Simulation summary

Compound, Symmetry, Method, Result, experiment
NiSnBr6, P-31c, r2SCAN+U+rVV10 shifted to the HSE06 gap, refractive index at 589 nm (E ⊥ c) 2.22; refractive index n_c at 589 nm 2.17, -
FeMoSbO6, P42nm, r2SCAN+U shifted to the HSE06 gap, refractive index at 589 nm (E ⊥ c) 2.82; refractive index n_c at 589 nm 2.61, -
MnYCl₆, C2, r2SCAN+U+rVV10 shifted to the HSE06 gap, "refractive index (589 nm, 45° from c) 1.87; b-axis refractive index at 589 nm 1.91; real part of the refractive index at 589 nm with the electric field 27° off the a axis 2.18", -
C₂₈H₃₀N₄NiO₈, P1̄, r2SCAN+rVV10 shifted to the HSE06 gap, "refractive index (589 nm, 30° from c) 1.66; n (λ = 589 nm, E at 35° to b) 1.69; real part of the refractive index at 589 nm with the electric field 26° off the a axis 1.88", -
AcLi₂PO, Cmcm, r2SCAN shifted to the HSE06 gap, refractive index n along [100] at λ = 589 nm 2.75; b-axis refractive index at 589 nm 2.99; refractive index n_c at 589 nm 2.69, -
C3H6BiN9O, P21/c, r2SCAN shifted to the HSE06 gap + SOC, "b-axis refractive index at 589 nm 1.82; refractive index (589 nm, 27° from c) 2.11; real part of the refractive index at 589 nm with the electric field 27° off the a axis 2.51", -
ludlamite Fe₃(PO₄)₂·4H₂O, -, r2SCAN+U shifted to the HSE06 gap, "RI at 589 nm (almost normal to the bc plane) 1.67; b-axis refractive index at 589 nm 1.68; refractive index (589 nm, 7° from c) 1.70", "refractive index 1.675 (ludlamite, at 589 nm, single tabulated value)"
NaYZnSe3, P21/m, r2SCAN+rVV10 shifted to the HSE06 gap, "refractive index (589 nm, 37° from c) 2.41; real part of the refractive index at 589 nm with the electric field 50° off the a axis 2.54; b-axis refractive index at 589 nm 2.56", -
C₃₀H₃₅N₃O₄, P1, r2SCAN+rVV10 shifted to the HSE06 gap, "refractive index (589 nm, 35° from c) 1.65; n (λ = 589 nm, E at 41° to b) 1.74; real part of the refractive index at 589 nm with the electric field 25° off the a axis 1.89", -
TlLiKF₅, C2/c, r2SCAN shifted to the HSE06 gap, "refractive index (589 nm, 7° from c) 1.46; b-axis refractive index at 589 nm 1.48; RI at 589 nm (almost normal to the bc plane) 1.48", -
CsKAuH3, P63/mmc, r2SCAN shifted to the HSE06 gap, refractive index at 589 nm (E ⊥ c) 2.01; refractive index n_c at 589 nm 1.87, -
NpPbTlCl₆, P3̄1c, r2SCAN+rVV10 shifted to the HSE06 gap, refractive index at 589 nm (E ⊥ c) 1.86; refractive index n_c at 589 nm 1.80, -